DFT (r2SCAN) gives the (001) beta-MnB surface (MnB-terminated, with MnB beneath) a directionally averaged tensile surface stress of 1.5 N/m. r2SCAN with HSE06 band edges predicts that the CaAl2–4H-SiC(0001) interface (remark: this method failed its lab check) has a φ_Bn of 1.31 eV and a φ_Bp of 1.83 eV. r2SCAN+rVV10 gives YSbS3 (P2_1/m) an elastic stiffness C44 of 36.4 GPa, an elastic stiffness C55 of 30.4 GPa, an elastic stiffness C66 of 41.4 GPa, an elastic stiffness C15 of 4.4 GPa, an elastic stiffness C25 of -2.8 GPa and an elastic stiffness C35 of -4.5 GPa. DFT (r2SCAN) gives PbSb2O6-type SrSb2O6 (P-31m) an energy above the convex hull of 0.0 meV atom⁻¹, a cohesive energy E_c of 4.74 eV atom⁻¹, a crystal density of 5.42 g/cm3 and a formation energy E_f calculated with spin–orbit coupling (SOC) of -2.072 eV atom⁻¹. r2SCAN+rVV10 predicts that TlYbInTe3 (Cmcm) has a Tl 6s contribution to N(E_F) in states per eV per Tl atom of 0.004, a Tl 6p contribution to N(E_F) in states per eV per Tl atom of 0.047, an Yb 5d contribution to N(E_F) in states per eV per Yb atom of 0.016, an Yb 4f contribution to N(E_F) in states per eV per Yb atom of 2.55, an In 5s contribution to N(E_F) in states per eV per In atom of 0.061 and an In 5p contribution to N(E_F) in states per eV per In atom of 0.017. r2SCAN+rVV10 gives TiAl3(001) covered by NbO(100) a work of interfacial separation of 3.65 J/m^2, a minimum atom–atom distance between film and substrate of 2.09 angstrom and a Φ(film) − Φ(substrate) of -0.966 eV. r2SCAN+rVV10 predicts that BaSr2In2Sb4 (C2/m) has a Ba 5p orbital occupancy per atom of 6.0, a Ba 5p-band center vs. E_F (occupied states) of -13.79 eV, an In 5s orbital occupancy per atom of 1.3, an In 5s-band center vs. E_F (occupied states) of -5.84 eV, an In 5p orbital occupancy per atom of 1.9 and a Sb 5s orbital occupancy per atom of 1.7. DFT (r2SCAN) gives Ag14AuAl (Amm2) a V_zz at the Al nucleus of 0.19 ×10²¹ V/m², an unsigned quadrupole coupling constant (QCC) of Al of 0.664 MHz and a frequency of the uppermost Al NQR line of 0.199 MHz. hybrid DFT (HSE06) predicts that F on O's site next to N on O's site in anatase TiO2 (I41/amd) (remark: F_O–N_O(+6) has rearranged away from the named sites; F_O–N_O(+6) may not be converged) has a pair binding energy (F_O^{•} + N_O^{•••••} ⇌ (F_O-N_O)^{••••••}, positive = bound) of -0.17 eV. optB88-vdW gives HfNbN2 (P-3m1) an electronic DOS in a window of about ±0.2 eV centered on the Fermi energy of 0.297 states/eV per atom. DFT (r2SCAN) gives Y3Zn4Sn4 (Immm) a bare conduction-electron plasma energy E_p of 3.52 eV, an unscreened plasma energy (minimum over polarisation directions) of 3.13 eV, a lowest bulk plasmon energy of 13.46 eV, a solar absorptivity of the opaque material of 45 %, a T_lum (film thickness 10 nm) of 22 % and a width of the hyperbolic frequency range of 0.00 eV. DFT (r2SCAN) predicts that Mg2Zn2S3Te (Amm2) (at 4 GPa) has a static ε_r of 7.7.